r2SCAN+rVV10 gives bilayer TaNi2S2 a normal stiffness of 75.1 GPa/nm, a shear stiffness of 18.0 GPa/nm and a gap between the layers' outermost nuclei of 2.77 Å. r2SCAN+D3(BJ) gives a Pt_Ga center in wolframite-type gallium tantalate [P2/c] (1 in 4) a substitution energy of 5.4 eV. rev-vdW-DF2 predicts that SnPtS4 [P3m1] (-3% biaxial strain in the (0001) plane) has a lattice constant a of 3.513 Å, a lattice constant c of 11.53 Å, a density of 5.960 g/cm³, a mean distance to the nearest neighbour of 2.468 Å, a shortest distance from Pt to its first shell of neighbours of 2.389 Å and a longest distance from Pt to its first shell of neighbours of 2.392 Å. r2SCAN predicts that Rb2BiMoO4(PO4) [Ibca] (at 300 K) has a lattice thermal conductivity within one 100 nm grain (a) of 0.74 W/(m K), a lattice thermal conductivity within one 100 nm grain (b) of 0.77 W/(m K) and a lattice thermal conductivity within one 100 nm grain (c) of 0.54 W/(m K). r2SCAN and r2SCAN+rVV10 predicts that MgInGaSe4 [I-4] has a highest polar longitudinal frequency of 311 cm-1. r2SCAN gives ScNi6P4 [P-6m2] an electron phonon coupling lambda of 0.32, a three lowest branches share of lambda of 24 %, a superconducting temperature of 0.00 K, a superconducting temperature anisotropic of 0.00 K, a Sommerfeld coefficient with phonon enhancement of 12 mJ/(K² mol of formula units) and a states of both spins at Fermi level of 0.36 per eV per atom. HSE06 gives WIr5 [Cmmm] a bulk modulus of 387 GPa. HSE06 gives interstitial O in inverse spinel Zn2SnO4 [Imma] a transition level above valence band (+1/0) of 0.89 eV and a transition level below conduction band (+1/0) of 1.92 eV. r2SCAN gives Co8Cu [I4/mmm] an interband ε2 (0.5 eV) of 55, an interband ε2 (0.75 eV) of 41, an interband ε2 (1 eV) of 30, an interband ε2 (1.25 eV) of 28, an interband ε2 (1.5 eV) of 24 and an interband ε2 (2 eV) of 18. r2SCAN+rVV10 predicts that (N2H6)(HPO3F)2 [C2/c] has a shear modulus of 10.3 GPa, a Young's modulus of 28.0 GPa, a Poisson ratio of 0.35, a density of 2.03 g/cm³, a hydrostatic bulk modulus of 30.8 GPa and a universal anisotropy index of 2.3. PBEsol predicts that TlLaTe2 [R3m] has an elastic constant C13 of 24.85 GPa, an elastic constant C33 of 48.71 GPa, an elastic constant C44 of 17.44 GPa, a Poisson's ratio (Hill average) of 0.309, a longitudinal speed of sound in a polycrystal of 2.714 km/s and a transverse speed of sound in a polycrystal of 1.426 km/s. r2SCAN gives Na2CdSn [P6_3/mmc] a reflectance (450 nm) of 58 %, a reflectance (550 nm) of 55 %, a reflectance (633 nm) of 47 % and a reflectance (650 nm) of 47 %.